Calculated properties

## Bi24O33(AsO4)2 in P222
r2SCAN meta-GGA results
formation energy from the elements: -1.33 eV atom⁻¹

## tetragonal Ag4InGa4 in P4_2/nmc
r2SCAN meta-GGA results
electric field gradient (EFG) Vzz at silver nuclei: -4.18 ×10²¹ V/m²
(Vxx − Vyy)/Vzz at the Ag site: 0.16
electric field gradient (EFG) Vzz at indium nuclei: -14.0 ×10²¹ V/m²
(Vxx − Vyy)/Vzz at the In site: 0.00
magnitude of the In quadrupole coupling constant: 260 MHz
max. NQR freq. (In): 43.4 MHz

## tetragonal Ba4GeP in P4/mmm
SCAN results
average DOS within approximately ±0.2 eV of the Fermi level: 0.625 states/eV per atom

## SrCu6Ga6 in Immm
r2SCAN meta-GGA results
imaginary part of the interband dielectric function at 0.5 eV: 69
imaginary part of the interband dielectric function at 0.75 eV: 58
imaginary part of the interband dielectric function at 1 eV: 54
imaginary part of the interband dielectric function at 1.25 eV: 42
imaginary part of the interband dielectric function at 1.5 eV: 35
imaginary part of the interband dielectric function at 2 eV: 27